Simulation summary

Within r2SCAN+rVV10 with HSE06 band edges, P_{Se} in In6Se7 (P21/m, No. 11) (site 2e at 0.24 0.25 0.23, in the growth that favours it most) is found to have a formation energy with Fermi level in mid gap of 0.60 eV.
Within DFT-r2SCAN, RhNiNbTa (P4mm, No. 99) is found to have a unscreened plasma energy of free electrons of 4.03 eV, a least unscreened plasma energy over polarisations of 3.36 eV, a lowest plasmon of 15.89 eV, a sunlight absorbed by an opaque piece of 39 %, a daylight through a 10 nm film of 16 % and a width of hyperbolic range of 0.00 eV.
Ca3Al2N4 (Pnna) (at 600 K) was studied in DFT-r2SCAN, where its median free path (heat carriers) equals 4.1 nm, its median speed (heat carriers) equals 3.7 km/s and its median lifetime (heat carriers) equals 1.2 ps.
Within DFT-r2SCAN, a (001)-oriented slab of SnTaTi (about 7 Å thick, with Al for the outermost Sn) is found to have a work function of 4.53 eV.